According to r2SCAN, YTaO4 (C2/m) has a cell volume of 365.6 Å³ and a number of formula units Z of 4.
According to PBE, monoclinic Ga4P2NAs (Pm) has a cell volume of 151.0 Å³, a number of formula units Z of 1 and a volume per atom of 18.88 Å³.
According to r2SCAN, B2 ScCd (Pm-3m) has a cell volume of 43.85 Å³ and a number of atoms in the cell of 2.
According to HSEsol, monoclinic Rb2TiTeS2 (C2/m) has a cell volume (Z = 4) of 821.3 Å³ and a volume per atom of 34.22 Å³.
According to r2SCAN+rVV10, SrPt3Cu2 (P6/mmm) has a cell volume (6 atoms) of 103.1 Å³.
At the PBEsol+D3(BJ) level, monoclinic Sr2TeBr2 (C2/m) shows a cell volume (Z = 2) of 340.9 Å³.
At the r2SCAN level, hexagonal Mn3N (P6322) shows a cell volume (Z = 2) of 92.32 Å³ and a volume per atom of 11.54 Å³.
At the r2SCAN level, TlGeTe2 (P21/c) shows a cell volume of 1187 Å³ and a number of atoms in the cell of 32.
At the PET-OMAD-S (machine-learned potential) level, monoclinic Cd5HgS3Se3 (Cm) shows a cell volume of 635.6 Å³ and a number of formula units Z of 2.
According to r2SCAN, HfNi14Al (P4/mmm) has a cell volume of 179.0 Å³ and a number of formula units Z of 1.
At the r2SCAN level, cubic ZrPdAgIn (F-43m) shows a cell volume (Z = 4) of 295.5 Å³.
According to PBE, HfZrTi2O8 (P-4m2) has a cell volume of 129.3 Å³ and a number of formula units Z of 1.
At the SG4 level, monoclinic PbGe4O9 (C2) shows a cell volume (Z = 2) of 356.4 Å³.
According to r2SCAN+rVV10, rhombohedral BiInS2 (R3m) has a cell volume (hexagonal axes) of 321.2 Å³ and a number of formula units Z of 3.
At the HSE06 level, trigonal Cs2RbBr3 (P-3m1) shows a cell volume (6 atoms) of 283.1 Å³.
At the r2SCAN+rVV10 level, orthorhombic Sc4SbTe3 (Cmmm) shows a cell volume (Z = 2) of 404.6 Å³.
At the r2SCAN level, ZrPd6Zn (P4/mmm) shows a cell volume (Z = 1) of 122.6 Å³ and a volume per atom of 15.32 Å³.
According to r2SCANh, monoclinic CaBiGaTiO6 (Pc) has a cell volume of 226.2 Å³ and a number of formula units Z of 2.
According to r2SCAN, tetragonal Ca2NiAu3Al4 (P-4m2) has a cell volume of 192.5 Å³ and a number of atoms in the cell of 10.
At the GFN1-xTB (tight binding) level, monoclinic LiAg3Cl4 (C2/m) (remark: doubtful: it relaxed to a cell whose proportions differ from the given one's by over 8%) shows a cell volume (Z = 2) of 302.6 Å³.
At the r2SCAN level, Sr3Lu4O9 (R32) shows a cell volume (hexagonal axes, 48 atoms) of 734.9 Å³.
At the PBE+D3(BJ) level, TaW2ReS8 (Pmm2) shows a cell volume (12 atoms) of 208.0 Å³.
At the r2SCAN level, ZnMnSnO4 (P4122) shows a cell volume (Z = 4) of 338.0 Å³.
At the LDA level, cubic PbZrO3 (Pm-3m) shows a cell volume of 69.32 Å³ and a number of formula units Z of 1.
At the r2SCAN+rVV10 level, rhombohedral Zn2SeS (R3m) shows a cell volume (hexagonal axes) of 250.3 Å³ and a number of atoms in the cell of 12.
At the r2SCAN level, orthorhombic TiMoSi4 (Cccm) shows a cell volume of 326.2 Å³ and a number of formula units Z of 4.
According to PBE, tetragonal Ba2ScNbO6 (P4/mmm) has a cell volume of 143.2 Å³ and a number of formula units Z of 1.
According to r2SCAN, tetragonal FeCoAl3 (P4/mmm) has a cell volume of 121.2 Å³ and a number of formula units Z of 2.
At the PBEsol level, cubic CsK3Cl4 (Pm-3m) shows a cell volume of 271.6 Å³ and a number of atoms in the cell of 8.
According to r2SCAN, tetragonal NdAuGa3 (I4mm) has a cell volume of 199.1 Å³ and a number of atoms in the cell of 10.
At the r2SCAN level, CsLaZnTe3 (Cmcm) shows a cell volume of 954.0 Å³ and a number of formula units Z of 4.
At the PBEsol level, tetragonal AuGaTe2 (I4/mcm) shows a cell volume of 403.2 Å³, a number of atoms in the cell of 16 and a volume per atom of 25.20 Å³.